DFT results

Within DFT (r2SCAN), AgCa2Ge4Pt3 (P-4m2) is found to have a V_zz(Ca) of 0.83 ×10²¹ V/m², an asymmetry parameter of the electric field gradient at Ca of 0.60, an unsigned quadrupole coupling constant (QCC) of Ca of 0.817 MHz, a highest ν_NQR(Ca) of 0.168 MHz, a V_zz(Ag) of 4.13 ×10²¹ V/m² and an asymmetry parameter of the electric field gradient at Ag of 0.00. N_O in bixbyite dysprosium oxide was studied in hybrid DFT (HSE06), where its ZPL (e⁻ capture at q = 0) equals 3.11 eV, its structural relaxation energy after a defect of charge 0 captures an electron equals 1.08 eV, its average phonon energy for electron capture in charge state 0 equals 48 meV, its lower-bound Huang-Rhys factor for capture of an electron by the defect with charge 0 equals 22.7, its classical activation energy for non-radiative electron capture by a centre of charge 0 equals 0.95 eV and its peak emission energy E_em for electron capture at charge 0 (if radiative) equals 2.02 eV. Ag3Zn2Al3 (P-1) was studied in DFT (r2SCAN), where its elastic modulus c44 equals 26.3 GPa, its elastic modulus c55 equals 22.8 GPa, its elastic modulus c66 equals 52.2 GPa, its elastic modulus c14 equals -0.3 GPa, its elastic modulus c15 equals 0.5 GPa and its elastic modulus c16 equals 15.7 GPa. CCuTi3 (Cmcm) was studied in DFT (r2SCAN), where its wavelength of the dip in reflectivity equals 440 nm and its R at the reflectance dip equals 40 %. Within DFT (r2SCAN), AsGa3S3 (Cm) is found to have a Fröhlich polaron constant α of conduction electrons of 0.489, an E_b (electron polaron) of 16 meV, a polaron-renormalized electron effective mass of 0.20 mₑ, a Fröhlich electron-phonon coupling parameter for holes of 1.07, a hole polaron binding energy of 37 meV and a polaron mass for holes of 0.92 mₑ. Ba2Te4Zr (P2_1/m) was studied in r2SCAN+rVV10, where its b-axis hole mass m_h,b equals 0.36 mₑ, its hole effective mass along a direction 12° from [10−1] equals 2.3 mₑ and its m_h* along [101] equals 3.5 mₑ. the HfC(100)/Te2O5(001) interface was studied in r2SCAN+rVV10 (remark: this method failed a lab check: work of separation), where its work of separation equals 1.26 J/m2. Within hybrid DFT (HSE06), CeLi3Te3 (R-3) is found to have a computed band-gap energy of 2.62 eV.